First-principles data

Task: estimate the r²SCAN+U result for Sr₃CoPtO₆ (#15).
Answer: volume 13.6 Å³ per atom

Task: estimate the r²SCAN result for Ca8Pt2Si (Cm).
Answer: DOS at EF with SOC 0.47 per eV per atom and E_coh (SOC) 3.37 eV/atom

Task: estimate the Boltzmann equation in the hybrid HSE06 result for Al₇Sn₂GeSiSb₇ (#156) (temperature: 300).
Answer: mean phonon thermal conductivity at room temperature from Boltzmann transport with the HSE06 hybrid functional 39.59 W/(m K), lowest principal lattice thermal conductivity (LTC) at room temperature from an HSE06 phonon BTE calculation 30.65 W/(m K), κL,max/κL,min at room temperature (HSE06, BTE) 1.44 and mean relative phonon linewidth at room temperature (BTE, HSE06) 0.21 %

Task: estimate the LDA result for L12 Ni3Ge (Pm-3m) (-1.5% biaxial strain in the (111) plane).
Answer: lowest optical-branch frequency at the BZ center (negative for an imaginary mode) 179.2 cm-1

Q: What does HSE06 give for C4H14N12O2 (P21/c)?
A: The theoretical bandgap energy is 3.82 eV.

Q: What does Tersoff (force field) give for α-cristobalite SiO2 (P41212) (-0.5% biaxial strain in the (001) plane)?
A: The strain energy per atom is 0.232 meV atom⁻¹ and the avg. in-plane stress (+ = tension) is -0.499 GPa.

Task: estimate the r²SCAN+rVV10 result for Cs₂IrCl₆ (#225).
Answer: NV (300 K) 2.2e+20 per cm³ and energy separation between the spin-up and spin-down valence-band maxima 0.22 eV

Task: estimate the r²SCAN result for CaGeSeO₆ (#163).
Answer: effective mass of holes in the a–b plane 9.5 m0 and c-axis hole effective mass 6.6 m0

Task: estimate the r²SCAN result for YGa₄ (#74).
Answer: volume 18.7 Å³ per atom

Task: estimate the r²SCAN+rVV10 with HSE06 band edges result for the BaZrO₃(100) (Pm3̄m)/Ba₃In₂O₆(001) (I4/mmm) interface.
Answer: valence band lineup (film measured from the substrate) -0.529 eV and conduction band lineup (film measured from the substrate) 2.03 eV

Task: estimate the r²SCAN+rVV10 result for PtSn₂Bi₂Se₂ (#12).
Answer: energy of exfoliation 31.5 meV/Å², layer exfoliation energy (ΔE_exf) 112 meV atom⁻¹, monolayer DOS at EF 0.37 per eV per atom, work function of the layer 4.83 eV and vertical distance between the top and bottom atoms of a layer 6.13 angstrom

Task: estimate the r²SCAN result for Ba₃Sc₂O₅F₂ (#139).
Answer: incompressibility 100 GPa

Task: estimate the r²SCAN result for a random alloy of Zr2.5La2.5Si4 (P41212).
Answer: E_mix 177.4 meV atom⁻¹, alloy interaction parameter 1.277 eV per shared site, net spin magnetization 0.04 μ_B/atom, D_calc 5.53 g/cm³ and relative volume of mixing ΔV_mix/V_Vegard -0.4 %

Task: estimate the r²SCAN+U result for Ba5Y8Ni4O21 (I4/m).
Answer: single-crystal elastic constant C11 235 GPa, single-crystal elastic constant C12 78.4 GPa, single-crystal elastic constant C13 71.7 GPa, single-crystal elastic constant C33 291 GPa, single-crystal elastic constant C44 54.9 GPa and single-crystal elastic constant C66 62.5 GPa

Task: estimate the r²SCAN result for ordered Mg₁.₇₅Zn₀.₂₅In₃ (#2).
Answer: zinc 3d density of states at the Fermi energy per eV per zinc atom 0.005, indium 5s density of states at the Fermi energy per eV per indium atom 0.11 and indium 5p density of states at the Fermi energy per eV per indium atom 0.44

Q: What does r²SCAN give for LaRhAl₆ (#123)?
A: The occupation n_3p per Al atom is 2.1 and the centre of gravity of the occupied Al 3p states with respect to the Fermi energy is -3.18 eV.

Task: estimate the HSE06 with spin–orbit coupling result for holes in Hf2TiNi4Sb4 (I-42m).
Answer: thermoelectric power at room temperature and a carrier density of 1e+18 cm⁻³ 532 μV K⁻¹, thermoelectric power at room temperature and a carrier density of 1e+19 cm⁻³ 334 μV K⁻¹, thermoelectric power at room temperature and a carrier density of 1e+20 cm⁻³ 141 μV K⁻¹ and thermoelectric power at room temperature and a carrier density of 1e+21 cm⁻³ 63 μV K⁻¹

Measurements on Zr3Au (Pm-3n) find a = 5.482 Å (A15).
Task: estimate the PBEsol result for A15 Zr₃Au.
Answer: lattice parameter a 5.448 angstrom

Experiment gives Cr3B4 (Immm) a formation enthalpy of -281.2 kJ/mol (orthorhombic, 298 K).
Q: What does r²SCAN give for Cr3B4 (Immm)?
A: The formation enthalpy is -0.38 eV/atom.

Q: What does r²SCAN give for amorphous Al72Si28 oxide (remark: a learned potential made the glass)?
A: The εs is 6.936.

Q: What does HSE06 give for InGa3Al3As7 (R3m) (on the lattice of InGa3Al3P7)?
A: The theoretical lowest direct bandgap is 1.784 eV.

Task: estimate the r²SCAN with spin–orbit coupling result for Sc₂HfS₅ (#63).
Answer: intrinsic carrier density at 900 K 3.1e+15 per cm³

Task: estimate the r²SCAN+rVV10 shifted to the HSE06 gap result for Cd₂SnAs₄ (#62).
Answer: na(589 nm) 4.19, n (E ∥ b, λ = 589 nm) 3.89 and refractive index at 589 nm for light polarized along c 4.39

Q: What does r²SCAN with HSE06 band edges give for Ni3W on amorphous Al2O3 (remark: a learned potential made the glass; doubtful)?
A: The hole barrier height is 3.976 eV.